Simulation summary

At the DFT-r2SCAN level, SrZnYTaO6 [F-43m] shows a cell volume V of 500.0 Å³, a number of atoms in the cell of 40 and a volume per atom of 12.50 Å³. According to DFT-PBEsol, Ba2PbAs2O8 [P1] has a cell volume V (13 atoms) of 201.7 Å³ and a volume per atom of 15.52 Å³. At the DFT-PBEsol level, SnGeO4 [P21/c] shows a cell volume V of 129.0 Å³, a number of atoms in the cell of 12 and a volume per atom of 10.75 Å³. At the DFT-r2SCAN level, SrPtPb [Pnma] shows a cell volume V (12 atoms) of 309.6 Å³.